First-principles data

Crystal, Space group, Theory, Result
Sr2YbReO6, Fm-3m, r2SCAN meta-GGA, magnitude of e²qQ/h at the O site 1.22 MHz; highest pure quadrupole resonance frequency of oxygen 0.366 MHz
MgHfIr2, P4/mmm, r2SCAN meta-GGA, free-carrier plasma frequency 2.88 eV; √⟨v_F²⟩ 7.02 ×10⁵ m/s; ρ·λ 44.6 ×10⁻¹⁶ Ω m²; lowest Drude plasma frequency 2.37 eV; plasma frequency along the direction where it is highest 3.68 eV; best-axis ρλ 27.5 ×10⁻¹⁶ Ω m²